DFT results

At the HSE03 level, TaMoCr2C2 [Pm] shows a unit cell volume of 67.54 Å³ and a number of formula units Z of 1.

At the r2SCAN level, LiLa2Ni4Ge3 [P-4m2] shows a unit cell volume of 169.3 Å³ and a number of atoms in the cell of 10.

According to r2SCAN, CuW2O6 [P1] has a volume of the conventional unit cell (Z = 8) of 979.2 Å³.

At the r²SCAN+rVV10 level, C10H12ClN3O [P-1] shows a volume of the conventional unit cell (Z = 2) of 496.3 Å³.

At the vdW-DF-C09 level, AuAg [R-3m] shows a unit cell volume (hexagonal axes) of 101.3 Å³, a number of formula units Z of 3 and a volume per atom of 16.89 Å³.

According to revPBE+D3, B2 LuIr [Pm-3m] has a unit cell volume (2 atoms) of 36.28 Å³.

According to PET-MAD-S 1.6+D3(BJ) (machine-learned potential), CdAt2 [P-3m1] has a volume of the conventional unit cell of 112.6 Å³ and a number of formula units Z of 1.

At the r2SCAN level, HfPdAgIn [F-43m] shows a unit cell volume of 290.8 Å³, a number of formula units Z of 4 and a volume per atom of 18.18 Å³.

According to PBE+D3(BJ), HfZrS2Se2 [Cm] has a unit cell volume of 275.7 Å³, a number of formula units Z of 2 and a volume per atom of 22.97 Å³.

At the r2SCAN level, Cd4HgTe2Se3 [Cm] shows a volume of the conventional unit cell of 629.2 Å³ and a number of atoms in the cell of 20.

At the PET-OMat-S (machine-learned potential) level, CaV2Se4 [C2/m] shows a unit cell volume of 323.1 Å³ and a number of atoms in the cell of 14.

At the MACE-MPA-0 (machine-learned potential) level, wurtzite zinc telluride [P63mc] shows a cell volume V of 119.7 Å³ and a number of formula units Z of 2.

At the PBEsol level, NaGaO2 (sodium gallate) [R3m] shows a cell volume V (hexagonal axes, Z = 3) of 125.7 Å³ and a volume per atom of 10.48 Å³.

According to r2SCAN, FrRaBiThO6 [F-43m] has a volume of the unit cell of 702.0 Å³ and a number of atoms in the cell of 40.

At the LDA level, Mg2Zn5STe6 [R3m] shows a unit cell volume (hexagonal axes) of 1136 Å³ and a number of atoms in the cell of 42.

According to vdW-DF, RbAg2AuSe2 [C2/m] (remark: doubtful: it relaxed to a cell whose proportions differ from the given one's by over 8%) has a unit cell volume of 377.2 Å³ and a number of atoms in the cell of 12.

According to PET-OMAD-S (machine-learned potential), Lu10PN [P2/m] has a unit-cell volume (12 atoms) of 294.1 Å³.

At the PBEsol level, C49 titanium disilicide shows a unit cell volume of 166.8 Å³ and a number of atoms in the cell of 12.

According to PET-OMat-S (machine-learned potential), CSi3 [R3m] has a volume of the conventional unit cell (hexagonal axes, Z = 3) of 178.0 Å³.

According to r²SCAN+D3(BJ), K3CuO2 [Ibam] has a unit cell volume (24 atoms) of 460.4 Å³.

According to OFR2, Co2PtNiSi2 [P-4m2] has a cell volume V of 76.39 Å³, a number of atoms in the cell of 6 and a volume per atom of 12.73 Å³.

According to r2SCAN, Rb2GeBr4 [P-1] has a cell volume (28 atoms) of 1130 Å³ and a volume per atom of 40.34 Å³.

According to PET-OMat-S+D3(BJ) (machine-learned potential), Na2NiAlF7 [Imma] has a cell volume V (Z = 4) of 527.3 Å³.

At the HSE06 level, Ga2Al5IrO12 [P-1] shows a unit cell volume (Z = 2) of 397.6 Å³ and a volume per atom of 9.940 Å³.